At the DFT (r2SCAN) level, cubic lutetium zirconium nitride (LuZr3N4) (space group No. 221) shows a wavenumber of the lowest-lying optical phonon at the Brillouin zone centre (negative if imaginary) of 173.7 cm⁻¹, an average linear thermal expansion coefficient at 300 K of 6.578 ppm/°C, a mode-averaged Grüneisen parameter at T = 300 K of 1.789, a Cp at 300 K of 162.32 J/(mol K) and an entropy at 298.15 K of 158.64 J/(mol K).

According to DFT (PBEsol), tetragonal cadmium zinc sulfide (CdZn2S3) (space group No. 119) has a wavenumber of the lowest-lying optical phonon at the Brillouin zone centre (negative if imaginary) of 60.02 cm⁻¹, an average linear thermal expansion coefficient at 300 K of 5.858 ppm/°C, a mode-averaged Grüneisen parameter at T = 300 K of 0.708, a Cp at 300 K of 136.92 J/(mol K) and an entropy at 298.15 K of 190.26 J/(mol K).